Computed values

Q: What does HSE give for Bi3HfNbO9 in P21?
A: The computed band gap is 4.13 eV.

Q: What does r2SCAN+U+rVV10 give for RbCrCl3 in P-1, no. 2 (300 K)?
A: The median phonon MFP for thermal transport is 4.1 nm, the median group velocity v_g of the heat carriers is 1.8 km/s and the median relaxation time of heat-carrying phonons is 2.2 ps.

Task: estimate the r²SCAN result for ZrTiInAl in P4mm, no. 99.
Answer: ħω_p (intraband, unscreened) 3.68 eV, minimum unscreened ħω_p over polarizations 2.27 eV, lowest plasmon frequency 14.90 eV, solar absorptance of an opaque sample 45 %, T_vis of a 10 nm film 28 % and spectral width of the indefinite-permittivity range 0.01 eV

Task: estimate the r²SCAN result for Ba2Sr(BO3)2 in C2/m, no. 12.
Answer: energy separation between the two highest valence bands 0.01 eV

Q: What does r²SCAN give for Ni3Pd4Cu2 in C2/m, no. 12?
A: The average volume per atom is 13.0 A^3/atom.

Task: estimate the HSE result for Cd3HgSb4As4 in R3m, no. 160.
Answer: computed band gap 0.00 eV

Task: estimate the SevenNet-0 (machine-learned potential) result for hexagonal YSi2 ([0001], [1-100] shear strain component = +2.4%).
Answer: ΔE vs. the undeformed cell 0.736 meV/atom and shearing stress 0.513 GPa

Q: What does r2SCAN+U give for TlMgPuCl6 in P-31c, no. 163?
A: The formation energy from the elements is -2.06 eV atom⁻¹.

Q: What does r²SCAN give for Mg3RhGa in Cmcm?
A: The bulk modulus is 78 GPa.

Q: What does r²SCAN give for Sr2AuIn3 in Fmmm, no. 69?
A: The closest Au–In contact distance is 2.79 angstrom and the closest Sr–In contact distance is 3.45 angstrom.

Task: estimate the r2SCAN+U result for CrV2O6 in Pc, no. 7.
Answer: opposite-spin valence band edge below the VBM 1.03 eV and CBM offset between the two spin channels 0.45 eV

Task: estimate the r²SCAN result for ordered Ba0.5Ca0.5S in R-3m, no. 166 (under biaxial strain of +1.6% in the (0001) plane) (remark: without LO-TO splitting).
Answer: highest-frequency Γ mode without LO–TO splitting 242 cm⁻¹

Task: estimate the r2SCAN+rVV10 result for ordered K0.5Na0.5Cl in R-3m, no. 166.
Answer: magnetization M 0.00 μB/atom

Task: estimate the r²SCAN result for Mg2Ni3Al in R-3m, no. 166.
Answer: Fermi-level DOS projected onto Ni 3d orbitals (per eV per Ni atom) 0.39 and Fermi-level DOS projected onto Al 3p orbitals (per eV per Al atom) 0.24

Task: estimate the r2SCAN+U result for BaCoCm2O5 in Immm.
Answer: average volume per atom 14.7 A^3/atom

Task: estimate the r²SCAN result for Ca3Au3Zn8 in Immm, no. 71.
Answer: plasma frequency 4.66 eV, v_F,rms 6.25 ×10⁵ m/s, ρλ 15.4 ×10⁻¹⁶ Ω m², smallest principal plasma frequency 4.27 eV, highest plasma frequency ω_p in any direction 5.02 eV and ρλ product along the best axis 13.6 ×10⁻¹⁶ Ω m²

Task: estimate the GGA-PBEsol result for HAlSO5 in C2/c, no. 15.
Answer: average volume per atom 9.6 A^3/atom

Task: estimate the r2SCAN with spin–orbit coupling result for YNb3S6 in P6_3/mcm, no. 193 (remark: The undoped crystal's own electrons and holes change the coefficient by 10 μV/K or more up to 10¹⁸ per cm³ at 600 K and up to 10¹⁹ at 900 K, and the second set's often at heavier doping and lower temperature too. Those values hang on the gap, and on giving electrons and holes the same relaxation time. r2SCAN usually makes a gap too narrow. HSE06 gives these bands a gap of 0.85 eV).
Answer: undoped thermopower S at 300 K with relaxation time inversely proportional to the DOS 466 uV/K, undoped thermopower S at 600 K with relaxation time inversely proportional to the DOS 246 uV/K and undoped thermopower S at 900 K with relaxation time inversely proportional to the DOS 156 uV/K

Task: estimate the HSE result for the point defect H_i in ordered Ga1.5Al0.5O3 in P-1, no. 2.
Answer: (+/-) charge transition level above the VBM 4.22 eV and (+/-) charge transition level below the CBM 0.41 eV

Task: estimate the r2SCAN with spin–orbit coupling result for Mn3Ga2Al in Cmmm, no. 65.
Answer: MAE per unit volume 0.015 MJ/m³

Task: estimate the r2SCAN+rVV10 result for GeSe2 in P-3m1, no. 164.
Answer: mean density of states in a window of roughly ±0.2 eV centred on E_F 0.168 states/eV per atom, Fermi velocity averaged over the Fermi surface 2.677 10⁵ m/s, Hill-averaged shear modulus G_H 21.66 GPa, E_VRH 54.54 GPa, ΔE relative to P41212 64.55 meV/atom and Poisson's ratio ν_H in the Hill approximation 0.259
Experimentally, GeSe2 (amorphous) has a shear modulus of 11 GPa and a Young's modulus of 27.5 GPa.

Task: estimate the r²SCAN result for CsMg2(BF4)5 in C2/m, no. 12.
Answer: degree of elongation of the equilibrium particle shape 1.85, Wulff shape flatness 2.22, percentage area of the main crystallographic form in the equilibrium habit 51 %, ⟨γ⟩_Wulff 0.15 J/m², formation energy of a 5 nm nanoparticle -3.258 eV atom⁻¹ and sphericity of the Wulff shape 0.69

Task: estimate the r2SCAN with spin–orbit coupling result for electrons in wurtzite-stannite Cu2ZnSnS4 (remark: The undoped crystal's own electrons and holes change the coefficient by 10 μV/K or more up to 10¹⁸ per cm³ at 600 K and up to 10¹⁹ at 900 K, and the second set's often at heavier doping and lower temperature too. Those values hang on the gap, and on giving electrons and holes the same relaxation time. r2SCAN usually makes a gap too narrow. HSE06 gives these bands a gap of 1.22 eV).
Answer: thermopower S with 1e+18 carriers/cm³ at 600 K -294 uV/K, thermopower S with 1e+19 carriers/cm³ at 600 K -162 uV/K and thermopower S with 1e+20 carriers/cm³ at 600 K -67 uV/K

Q: What does r2SCAN+rVV10 with HSE06 band edges give for tetragonal SnO(001) contacted by hexagonal MoC(10-10), lattice match 2 (remark: this method failed a lab check: a barrier's change between two metals on one substrate)?
A: The electron Schottky barrier is -0.268 eV and the hole Schottky barrier is 0.510 eV.